Simulation summary

vdW-DF3-opt1 predicts that Cu2CdSiS3Se (Cm) has a conventional cell volume of 314.3 Å³, a number of atoms in the cell of 16 and a volume per atom of 19.64 Å³.
optB86b-vdW predicts that tin(IV) fluoride (I4/mmm) has a unit-cell volume (Z = 2) of 134.0 Å³.
r²SCAN gives K2BrI (P4/mmm) a cell volume V of 162.7 Å³ and a number of formula units Z of 1.
GGA-PBEsol gives Ga3AlPN3 (Pm) a volume of the unit cell of 104.4 Å³, a number of atoms in the cell of 8 and a volume per atom of 13.05 Å³.